Computed values

## CHfZr in Pmn21, no. 31
optB86b-vdW results
cell volume (6 atoms): 99.57 Å³
volume per atom: 16.59 Å³

## Sr4CoCuAg2N2 in I4/mmm
PBEsol results
cell volume: 414.7 Å³
number of atoms in the cell: 20

## Fe3Mn2Ni3Pt2 in P4/mmm, no. 123
PET-OMat-S (machine-learned potential) results
cell volume: 127.9 Å³
number of atoms in the cell: 10

## 1T-S2Ta
r2SCAN+rVV10 results
cell volume: 58.38 Å³
number of atoms in the cell: 3